DFT results

crystal  symmetry  system  method  remark  result  experiment
alpha-quartz silica  -  Hf substitutional on Si neighboring a F interstitial  HSE06  Hf_Si–F_i can rearrange into a lower defect; F_i can rearrange into a lower defect  complex binding energy for Fermi energy at mid-gap (energy cost of separating the pair) 0.96 eV; complex binding energy for Fermi energy at the conduction band edge (energy cost of separating the pair) 0.96 eV  -
LaZnAsN  R3m  -  r2SCAN  -  phonon resistivity ρ_ph perpendicular to c at T = 300 K 63.62 μΩ-cm; phonon-limited resistivity along the c axis at 300 K 105.1 μΩ-cm; electron-phonon coupling strength λ 0.600; electron mean free path λ (300 K) 2.777 nm  -
La₂ReO₅  P4/m  ISPIN = 1  r2SCAN  -  cell volume per atom 15.1 Å3/atom  -
ScZrIr₂  C2/m  -  r²SCAN+SOC  -  near-Fermi-level density of states (DOS, window half-width ≈ 0.4 eV) 0.544 states/eV per atom  -
zirconium titanate (ZrTiO₄)  P2/c  -  r2SCAN  -  ε_∞ 5.66; ionic dielectric constant 22.9; refractive index 2.38; birefringence 0.164; reflectivity below the band gap 0.167; α_el 9.24 Å³ per formula unit  ZrTiO4 (Pbcn): refractive index = 2.2 (film, at 500 nm)
YWC2  Pnma  (001) surface  r2SCAN  -  WF 4.40 eV  -
Ba₂CaAu₄Ge₃  P4̄m2  -  r2SCAN  -  interband contribution to ε_2 at 0.5 eV 57; interband contribution to ε_2 at 0.75 eV 39; interband contribution to ε_2 at 1 eV 25; interband contribution to ε_2 at 1.25 eV 17; interband contribution to ε_2 at 1.5 eV 14; interband contribution to ε_2 at 2 eV 20  -
V₄MoSn  P4/mmm  -  r2SCAN  -  V 3d contribution to N(E_F) in states per eV per V atom 0.68; Mo 4d contribution to N(E_F) in states per eV per Mo atom 0.26; Sn 5s contribution to N(E_F) in states per eV per Sn atom 0.058; Sn 5p contribution to N(E_F) in states per eV per Sn atom 0.13  -
Cs₄MnS₄  P4₂/nmc  -  r²SCAN+rVV10  -  electron effective mass m* 5.80 m_e  -
lanthanum aluminate (LaAlO₃)  Cmcm  Al-on-La antisite, atomic position 8e: 0.33, 0, 0  r²SCAN with HSE06 band edges  -  (+/0) thermodynamic transition level above the valence band edge 1.30 eV; (+/0) thermodynamic transition level below the conduction band edge 4.78 eV; (0/-) thermodynamic transition level above the valence band edge 5.08 eV; (0/-) thermodynamic transition level below the conduction band edge 1.00 eV; (-/2-) thermodynamic transition level above the valence band edge 5.98 eV; (-/2-) thermodynamic transition level below the conduction band edge 0.10 eV  -
B1 yttrium nitride  -  holes in the valence band  r²SCAN + spin-orbit coupling  The undoped crystal's own electrons and holes change the coefficient by 10 μV/K or more up to 10¹⁸ per cm³ at 600 K and up to 10¹⁹ at 900 K, and the second set's often at heavier doping and lower temperature too. Those values, of which some even have their sign reversed, hang on the gap, and on giving electrons and holes the same relaxation time. r2SCAN usually makes a gap too narrow. HSE06 gives these bands a gap of 1.07 eV  peak thermoelectric power factor per relaxation time at 600 K for a thermopower magnitude of 100 μV/K or more 41 ×10¹⁰ W/(m K² s)  -
AgVOF₄ (001)  P2₁/c  outermost layer F, subsurface F  r2SCAN  -  theoretical E_g,surf 1.67 eV  -